First-principles data

r²SCAN gives Sc₂TeO₆ (scandium tellurate) [No. 150] a modulus of rigidity of 73 GPa and an E of 191 GPa.
r2SCAN+rVV10 predicts that Cr₄GaTe₈ [No. 216] has a first-neighbor distance r(Ga–Te) of 2.63 Å and a first-neighbor distance r(Cr–Te) of 2.69 Å.
r²SCAN gives Tl₃PdRh₂Y₂Gd [No. 38] a mean Gd Bader volume of 17.8 Å3, a mean Y Bader volume of 15.8 Å3, a mean Rh Bader volume of 25.5 Å3, a mean Pd Bader volume of 20.5 Å3 and a mean Tl Bader volume of 25.2 Å3.
r²SCAN gives Ca₂OPo [No. 129] a mass density of 5.280 g/cm^3, a mean nearest-neighbour distance of 2.528 Å, an a of 4.571 Å, a c lattice constant of 9.185 Å and a mean distance between the Ca site and its first-shell neighbors of 2.359 Å.
r2SCAN shifted to the HSE06 gap gives Ag2Bi2O2SeS [P4mm] a theoretical E_onset − Eg of 0.35 eV, a direct absorption onset at α = 10 μm⁻¹ of 2.39 eV, a direct absorption coefficient at 589 nm of 4.4 per μm and a maximum theoretical PV efficiency for a 0.5-micrometer-thick absorber (direct absorption only) of 21.6 %.
r2SCAN+SOC predicts that SnVNb₁₄ [No. 123] has an average DOS within approximately ±0.4 eV of the Fermi level of 1.109 states/eV per atom.
r²SCAN predicts that PdTi₂Mg₂ [No. 139] has a wavenumber of the lowest-lying optical phonon at the Brillouin zone centre (negative if imaginary) of 105.6 1/cm.
r²SCAN predicts that VBaF₇ [No. 11] has an ε(0) of 11.3.